When La6IrPt2N [#14] is calculated with r2SCAN, the unit cell volume is 543.0 Å³, the number of atoms in the cell is 20 and the volume per atom is 27.15 Å³.

We ran r2SCAN on K3Cu3As2 [#166] and found that its unit cell volume (hexagonal axes, Z = 3) is 586.8 Å³ and its volume per atom is 24.45 Å³.

When Na3Y3I4Br8 [P2/m] is calculated with PBE, the unit cell volume is 885.8 Å³ and the number of formula units Z is 1.

When ordered Hf0.5Ti0.5S2 [#164] is calculated with PET-OMat-S+D3(BJ) (machine-learned potential), the unit cell volume is 478.4 Å³, the number of atoms in the cell is 24 and the volume per atom is 19.93 Å³.

When Rb6OSe2 [#225] is calculated with HSE06+D3, the unit cell volume (Z = 4) is 1091 Å³.

When CsFe(CO3)2 [#148] is calculated with r2SCANh, the unit cell volume (hexagonal axes, Z = 3) is 419.1 Å³.

When Y2Te3 [#70] is calculated with r2SCAN, the unit cell volume (80 atoms) is 2833 Å³ and the volume per atom is 35.41 Å³.

We ran r2SCAN+rVV10 on HgCP2 [#14] and found that its unit cell volume (16 atoms) is 361.4 Å³ and its volume per atom is 22.58 Å³.

When CaFeC [#129] is calculated with r2SCAN+rVV10, the unit cell volume is 95.82 Å³ and the number of formula units Z is 2.

When Zn4Al [Cmmm] is calculated with r2SCAN+D4+SOC, the unit cell volume (10 atoms) is 159.6 Å³.

When Sr2MnZnO2S2 [#156] is calculated with TM, the unit cell volume (8 atoms) is 155.2 Å³.

We ran r2SCAN on Sr3ZnO [Pm-3m] and found that its unit cell volume (5 atoms) is 137.4 Å³ and its volume per atom is 27.48 Å³.

When ScPt5Ge [#123] is calculated with r2SCAN, the unit cell volume is 113.9 Å³ and the number of atoms in the cell is 7.

We ran PBEsol on TiNb5Ge2 [#38] and found that its unit cell volume (Z = 2) is 263.6 Å³.

We ran LAK on Mo2C [#162] and found that its unit cell volume is 115.2 Å³ and its number of atoms in the cell is 9.

When Ca2Sc2O5 [#166] is calculated with r2SCAN+rVV10, the unit cell volume (hexagonal axes) is 670.1 Å³ and the number of formula units Z is 6.

We ran r2SCAN+SOC on SrPd [R-3m] and found that its unit cell volume (hexagonal axes, 12 atoms) is 409.2 Å³.

We ran PBEsol on ZnIn2S2Se2 [#1] and found that its unit cell volume (7 atoms) is 174.6 Å³.

When YAl3N4 [#12] is calculated with SevenNet-0+D3(BJ) (machine-learned potential), the unit cell volume is 163.2 Å³ and the number of atoms in the cell is 16.

When γ′-TaCo3 is calculated with HSE06, the unit cell volume is 46.13 Å³ and the number of formula units Z is 1.

We ran PET-MAD-S 1.6 (machine-learned potential) on Tl2FBr [P4/mmm] and found that its unit cell volume is 124.5 Å³ and its number of atoms in the cell is 4.

When Zn4TiSiO8 [#216] is calculated with PBEsol, the unit cell volume is 570.0 Å³ and the number of formula units Z is 4.

When AuCu3Zn4 [P4/mmm] is calculated with SG4, the unit cell volume is 105.4 Å³ and the number of formula units Z is 1.

We ran r2SCAN on rock-salt LaTe [Fm-3m] and found that its unit cell volume (8 atoms) is 273.9 Å³.